Computed values

orthorhombic chromium diarsenide (CrAs$_{2}$) (Pnnm, orthorhombic) | PBEsol+SOC (remark: not the ground state) | magnetic moment 0.7 μB per atom
CoCrO4 (Cmcm) | r2SCAN+U | magnetic moment 0.0 μB per atom
Ta2Ni3Zn (P63/mmc) | r2SCAN meta-GGA | magnetic moment 0.3 μB per atom
cubic Rb$_{2}$NaSmCl$_{6}$ (Fm-3m, cubic), lattice fixed to that of Cs$_{2}$NaSmCl$_{6}$ | SCAN+rVV10 | magnetic moment 0.5 μB per atom
GdCdAsO (P4/nmm), -0.8% biaxial strain in the (001) plane | PBEsol+SOC | magnetic moment 1.7 μB per atom
triclinic TiVO$_{3}$ (P1, triclinic) | r2SCAN+U | magnetic moment 0.0 μB per atom
orthorhombic CdMn$_{3}$Se$_{4}$ (Pmma, orthorhombic) | HSE06 hybrid DFT | magnetic moment 0.0 μB per atom
tetragonal tantalum monoboride (TaB) (I4$_{1}$/amd, tetragonal) | r2SCAN meta-GGA | magnetic moment 0.0 μB per atom
trigonal LiSrCrF$_{6}$ (P312, trigonal) | r2SCAN+U | magnetic moment 0.3 μB per atom
Cu2FeGaO4 (P-3m1) | r2SCAN+U | magnetic moment 0.0 μB per atom
calcite-type gallium borate (R-3c, rhombohedral) | HSE06 hybrid DFT | magnetic moment 0.0 μB per atom
orthorhombic Cu$_{2}$PSe$_{4}$F (Fmm2, orthorhombic) | r2SCAN+rVV10 | magnetic moment 0.0 μB per atom
orthorhombic PClF$_{4}$ (Cmcm, orthorhombic) | r2SCAN+rVV10 | magnetic moment 0.0 μB per atom
orthorhombic perovskite lanthanum chromium oxide | r2SCAN+U | magnetic moment 0.0 μB per atom
tetragonal CePtSi (I4$_{1}$md, tetragonal) | r2SCAN meta-GGA | magnetic moment 0.0 μB per atom
alpha-Sr$_{2}$VO$_{4}$ (I4/mmm, tetragonal), under biaxial strain of +3% in the (001) plane, other dimensions fixed | optB88-vdW | magnetic moment 0.1 μB per atom
hexagonal Hf$_{5}$Zr$_{4}$ (P6$_{3}$/mcm, hexagonal) | r2SCAN meta-GGA | magnetic moment 0.0 μB per atom
monoclinic PuZrF$_{7}$ (P2$_{1}$, monoclinic) | r2SCAN meta-GGA | magnetic moment 0.6 μB per atom
orthorhombic RbVBr$_{5}$ (Imm2, orthorhombic) | r2SCAN+U+rVV10 | magnetic moment 0.1 μB per atom
Ba13O12 (Immm) | optB86b-vdW | magnetic moment 0.0 μB per atom
orthorhombic NdMg$_{5}$Ni (Cmcm, orthorhombic) | DFT (PBEsol) (remark: 4f moments left out) | magnetic moment 0.0 μB per atom
trigonal KCdCrBr$_{6}$ (P312, trigonal), under biaxial strain of +1% in the (0001) plane, other dimensions fixed | HLE17 | magnetic moment 0.3 μB per atom
cubic MgMn$_{3}$N (Pm-3m, cubic) | r2SCAN meta-GGA (remark: the magnetic order is undecided) | magnetic moment 0.0 μB per atom
trigonal FeIr$_{2}$ (P-3m1, trigonal) | r2SCAN meta-GGA (remark: the magnetic order is undecided) | magnetic moment 0.0 μB per atom